First-principles data

[PBEsol] Cu3AgP8 (#14): net magnetic moment = 0.00 μB per formula unit
[r2SCAN+U] Y11GaW12O48 (#8) (remark: the magnetic order is undecided): net magnetic moment = 0.00 μB per formula unit
[LDA] HfV (#187) (remark: another spin order may be lower): net magnetic moment = 0.98 μB per formula unit
[r2SCAN+U] BaSr3Cu2Co2O12 (Cmm2): net magnetic moment = 0.00 μB per formula unit
[r2SCAN] LiAg4F5 (#79): net magnetic moment = 0.00 μB per formula unit
[r2SCAN] silver fluorosilicate (#12): net magnetic moment = 0.00 μB per formula unit
[PBEsol] Pd3Mn7 (#12) (remark: doubtful; another spin order may be lower): net magnetic moment = 4.93 μB per formula unit
[r2SCAN] rhombohedral Y2Co17: net magnetic moment = 28.73 μB per formula unit
[N12] NbMnTe4 (P2/m): net magnetic moment = 3.34 μB per formula unit
[r2SCAN+rVV10] AuS2O6F2 (#2): net magnetic moment = 0.00 μB per formula unit
[r2SCAN+U] Na2NiRhO6 (#146): net magnetic moment = 0.00 μB per formula unit
[r2SCAN] BaSb2B2O7 (#155): net magnetic moment = 0.00 μB per formula unit
[LDA] MgIr2CoC (#123): net magnetic moment = 0.00 μB per formula unit
[r2SCAN+U] AcCrO4 (#14): net magnetic moment = 1.00 μB per formula unit
[LDA+SOC] La2Cr4SiGe3C2 (#107) (remark: another spin order may be lower): net magnetic moment = 3.34 μB per formula unit
[r2SCAN] Zr2Nb3AlGeSi2 (#76): net magnetic moment = 0.00 μB per formula unit
[PBE] CsNaSe (P4/nmm): net magnetic moment = 0.00 μB per formula unit
[OFR2] V8CrFe3 (#12) (remark: another spin order may be lower): net magnetic moment = 1.67 μB per formula unit
[r2SCAN] MgCu2CdSb2 (#115): net magnetic moment = 0.00 μB per formula unit
[r2SCAN] Ag8Mo3O12(AsO4) (#115) (remark: the magnetic order is undecided): net magnetic moment = 1.00 μB per formula unit
[LDA] YTiBr2Cl4 (#1) (remark: another spin order may be lower): net magnetic moment = 1.00 μB per formula unit
[r2SCAN] Li3Co4BiO8 (#12): net magnetic moment = 0.00 μB per formula unit
[r2SCANh] CuB2PS2 (I-4m2): net magnetic moment = 0.00 μB per formula unit
[r2SCAN+rVV10] AgGe2SbTe4 (#65): net magnetic moment = 0.00 μB per formula unit
[r2SCAN+rVV10] LiBi2 (#139): net magnetic moment = 0.00 μB per formula unit
[MS-PBEl] Fe3GaAl2 (P4/mmm) (remark: doubtful; other calculations of this phase find no net moment): net magnetic moment = 2.11 μB per formula unit
[r2SCAN] AgScS2 (#62): net magnetic moment = 0.00 μB per formula unit
[r2SCAN] MgFeAg2 (#51) (remark: the magnetic order is undecided): net magnetic moment = 2.86 μB per formula unit
[HSE06+D3] YSbS3 (#62): net magnetic moment = 0.00 μB per formula unit
[r2SCAN] Mg2Al2O5 (#8): net magnetic moment = 0.00 μB per formula unit
[r2SCAN] double perovskite La2FeIrO6: net magnetic moment = 0.00 μB per formula unit
[mBEEF] Ru2Ir2Co (#71) (remark: another spin order may be lower): net magnetic moment = 1.71 μB per formula unit